DFT results

At the r²SCAN with HSE06 band edges level, a La<sub>Sr</sub> center in MgSrBaSi<sub>2</sub>O<sub>7</sub> in P2<sub>1</sub> (in the growth that favours it most) (remark: further charges may be stable) shows a formation energy ΔE<sub>f</sub> with the Fermi level at the center of the bandgap of -1.06 eV.
At the r²SCAN with HSE06 band edges level, a Sc<sub>In</sub> center in InScS<sub>2</sub> in R-3m (in the growth that favours it most) (remark: further charges may be stable) shows a formation energy ΔE<sub>f</sub> with the Fermi level at the center of the bandgap of 1.74 eV.
According to r²SCAN+rVV10 with HSE06 band edges, a N<sub>Se</sub> center in AgRbSe<sub>4</sub> in P2<sub>1</sub>2<sub>1</sub>2<sub>1</sub> (site 4a at 0.14 0.36 0.82, in the growth that favours it most) has a formation energy ΔE<sub>f</sub> with the Fermi level at the center of the bandgap of 3.27 eV.
At the r²SCAN+rVV10 with HSE06 band edges level, a V<sub>Hg</sub> center in InHgAsSe in R3m (in the growth that favours it most) (remark: further charges may be stable) shows a formation energy ΔE<sub>f</sub> with the Fermi level at the center of the bandgap of 1.91 eV.
At the r²SCAN with HSE06 band edges level, a Li<sub>Ag</sub> center in α-AgI<sub>3</sub>O<sub>8</sub> (site 2a at 0 0 0, in equilibrium with the phases into which the crystal would decompose) shows a formation energy ΔE<sub>f</sub> with the Fermi level at the center of the bandgap of 0.18 eV.
According to r²SCAN+rVV10 with HSE06 band edges, a H<sub>i</sub> center in cubic K<sub>2</sub>CsSb (in the growth that favours it most) (remark: further charges may be stable) has a formation energy ΔE<sub>f</sub> with the Fermi level at the center of the bandgap of 1.37 eV.
According to r²SCAN+rVV10 with HSE06 band edges, a H<sub>i</sub> center in antimonselite (Sb<sub>2</sub>Se<sub>3</sub>) (in the growth that favours it most) has a formation energy ΔE<sub>f</sub> with the Fermi level at the center of the bandgap of 1.08 eV.
At the r²SCAN with HSE06 band edges level, a V<sub>Si</sub> center in cubic perovskite SrSiO<sub>3</sub> (in the growth that favours it most) shows a formation energy ΔE<sub>f</sub> with the Fermi level at the center of the bandgap of 1.10 eV.